formula	symmetry	theory	result
Ba4PtAg	P4/mmm	DFT-r2SCAN	mean Bader charge (Ba) 0.97 e; mean Bader charge (Pt) -2.14 e; mean Bader charge (Ag) -1.74 e
Sc2CoCuSn2	P3m1	DFT-r2SCAN	mean Bader basin volume (Sc) 11.8 Å³; mean Bader basin volume (Co) 17.9 Å³; mean Bader basin volume (Cu) 17.8 Å³; mean Bader basin volume (Sn) 26.9 Å³